Computed values

(0001) B4Ca5Ni15 surface in #194, terminated by Ni over Ca, 3 Ni and 2 B / r2SCAN meta-GGA / workfunction: 3.12 eV
La6P5Te in #12 / r2SCAN+rVV10 / volume: 28.6 Å³ per atom
Cd2SeTe2Zn in #21 / DFT (PBEsol) / lowest zone-center optical phonon frequency (negative if imaginary): 18.18 cm⁻¹
NaSrAs in P-62m, at 600 K / r2SCAN+rVV10 / phonon frequency at which cumulative κ_lat reaches 50% of the total: 55 cm⁻¹ / phonon frequency at which cumulative κ_lat reaches 90% of the total: 113 cm⁻¹
monoclinic strontium metaniobate, tungsten-on-niobium substitution, 4e Wyckoff site, (x, y, z) = (0.01, 0.53, 0.14) / r2SCAN with HSE06 band edges / number of unpaired electrons in the +1 charge state: 0.00 / number of unpaired electrons in the 0 charge state: 1
F13Hf2Na5 in #12, fluorine self-interstitial / r2SCAN with HSE06 band edges (remark: further charges may be stable) / 0–0 transition energy for electron capture starting from charge state 0: 5.50 eV / E_rel (e⁻ capture at q = 0): 2.56 eV / mean phonon energy of the q → q − 1 electron-capture transition with q = 0: 35 meV / lower bound on the Huang–Rhys factor S for electron capture in charge state 0: 72.9 / classical NMP barrier (e⁻ capture, initial charge state 0): 0.84 eV / photoluminescence peak energy for radiative recombination of a conduction-band electron with the defect in charge state 0: 2.94 eV
N3Sc2Y in #164, carbon-on-nitrogen substitution, Wyckoff position 1b at (0, 0, 0.5), most favourable chemical potential limit for the defect / r2SCAN with HSE06 band edges / formation energy with the Fermi level at midgap: 1.05 eV
CdO in Fm-3m, Nd on Cd's site, in the growth that favours it most / r2SCAN with HSE06 band edges (remark: further charges may be stable; Its formation energy is below zero at every Fermi level, so either the crystal takes up this defect in bulk, or a competing phase that would limit it isn't listed) / formation energy (charge +1, Fermi level at VBM): -1.75 eV
AcGaO3 in #221 / HSE06 hybrid DFT / calculated minimum direct band gap: 5.04 eV
AuPd3 in #139, -0.75% biaxial strain parallel to (100) / r2SCAN meta-GGA / lowest zone-center optical phonon frequency (negative if imaginary): 122.4 cm⁻¹
α-stannous oxide in #129, complex formed by a fluorine-on-oxygen substitution and hydrogen at an interstitial site / HSE06 hybrid DFT / spin magnetic moment in the +2 charge state: 0 Bohr magnetons / spin magnetic moment in the 0 charge state: 0 Bohr magnetons
CoF6LiSr in #14 / r2SCAN+U / occupation n_3d per Co atom: 6.6 / cobalt 3d band centre (filled states only, valence band top at zero): -4.20 eV / occupation n_2p per F atom: 5.7 / fluorine 2p band centre (filled states only, valence band top at zero): -1.97 eV